Calculated properties

Within DFT-r2SCAN, BeNNa (space group Pnma, #62) is found to have a cell volume per atom of 11 Å³/atom.